Simulation summary

With r²SCAN, we obtain for Al2 C2 Ta1 in Immm, #71 a longest distance from Ta to its first shell of neighbours of 2.183 Å.
With r²SCAN+rVV10, we obtain for Cl12 Ni1 Ta2 in P$\bar{1}$, #2 ([100] axis strained uniaxially by -3.6%) a longest distance from Ta to its first shell of neighbours of 2.465 Å and a mean transverse strain of 0.864 %.